DFT results

1. AgMgF6 (P-1), at 300 K: r2SCAN lattice contribution to the thermal conductivity along a within one grain of size 100 nm 4.2 W/mK, phonon thermal conductivity in the b direction inside one 100 nm grain 4.2 W/mK, c-axis lattice thermal conductivity of a single 100 nm grain 5.4 W/mK
2. MgHgSn2As4 (I-4), at 300 K: r2SCAN+rVV10 lattice contribution to the thermal conductivity along a within one grain of size 100 nm 1.4 W/mK, phonon thermal conductivity in the b direction inside one 100 nm grain 1.4 W/mK, c-axis lattice thermal conductivity of a single 100 nm grain 1.0 W/mK
3. triclinic WO3 (P-1), at 300 K: r2SCAN lattice contribution to the thermal conductivity along a within one grain of size 100 nm 7.2 W/mK, phonon thermal conductivity in the b direction inside one 100 nm grain 5.6 W/mK, c-axis lattice thermal conductivity of a single 100 nm grain 4.5 W/mK
4. ZnGeTeO6 (No. 149), 300 K: r2SCAN lattice contribution to the thermal conductivity along a within one grain of size 100 nm 6.3 W/mK, phonon thermal conductivity in the b direction inside one 100 nm grain 6.3 W/mK, c-axis lattice thermal conductivity of a single 100 nm grain 4.0 W/mK